{"formula": "HfMoNiZr", "sg": "P4mm, #99", "xc": "PBEsol+DMFT", "γel [mJ/(mol K²)]": 9.772}
{"formula": "O₅Ti₄", "sg": "I4/m, #87", "case": "+1% equibiaxial strain in (001)", "xc": "PBEsol+DMFT", "γel [mJ/(mol K²)]": 13.257}